At the r2SCAN level, CaPt2Ga5 (Immm) shows a color coordinate L* of 83, an a* value of -1, a b* (CIELAB color) of 4 and a chroma C* of 4. According to HSE06, Cs2KUBr6 (Fm-3m) has a calculated Eg^dir of 2.70 eV. According to r2SCAN, LaCu2CmO4 (P-3m1) has a distance to the convex hull of 39 meV per atom, a crystal binding energy relative to isolated atoms of 5.77 eV per atom, a crystal density of 6.85 g/cc, a M_tot of 0.00 μB per formula unit and a ΔHf (incl. SOC) of -2.404 eV per atom. According to r2SCAN, TiNbC2 (Pmm2) (at the lattice parameters of WNbC2) (remark: without LO-TO splitting) has a highest phonon wavenumber at q = 0 (without LO–TO splitting) of 595 cm^-1. According to r2SCAN, Ni5CuGe3 (P63/mcm) has a volume per atom of 12 Å^3/atom. At the r2SCAN level, Mg2PbSiAs4 (I-4) (remark: doubtful) shows an εs of 15. At the OFR2 level, Ti2N2O (Cmc21) shows a volume per atom of 16 Å^3/atom. According to r²SCAN with HSE06 band edges, interstitial Pd (Pd(i)) in Ta2Pd3Se8 (Pbam) (at the defect's most favorable μ limit) (remark: further charges may be stable) has a defect formation energy ΔHD,q (q = +1, EF = EV) of 0.42 eV and a defect formation energy ΔHD,q (q = 0, EF = EV) of 0.64 eV. According to r2SCAN, Y3In4Ge (I4/mcm) has an unscreened free-electron (Drude) plasma energy of 2.77 eV, a smallest eigenvalue of the unscreened plasma frequency tensor of 2.59 eV, a lowest plasmon frequency of 12.90 eV, a plasmonic FOM (−Re ε/Im ε) at 633 nm of 0.15, a solar-weighted absorptance of an optically thick sample of 39 % and a light transmittance τv of a 10 nm layer of 26 %. According to r²SCAN+SOC, positive charge carriers (holes) in Rb2NaRhF6 (Fm-3m) (remark: The holes are so heavy that they may hop rather than move in bands, which the calculation assumes) has a peak relaxation-time-normalized power factor at 300 K of 3.5 ×10¹⁰ W/(m K² s), a peak relaxation-time-normalized power factor at 600 K of 2.5 ×10¹⁰ W/(m K² s) and a peak relaxation-time-normalized power factor at 900 K of 2.3 ×10¹⁰ W/(m K² s). According to r2SCAN, Ba2RhF8 (C2/m) has a mean net atomic charge of Ba from Bader analysis of 1.75 e, a mean net atomic charge of Rh from Bader analysis of 2.04 e and a mean net atomic charge of F from Bader analysis of -0.69 e. According to r2SCAN, Mg4NiZn3 (P4/mmm) has a nickel 3d density of states at the Fermi energy per eV per nickel atom of 0.59 and a zinc 3d density of states at the Fermi energy per eV per zinc atom of 0.004.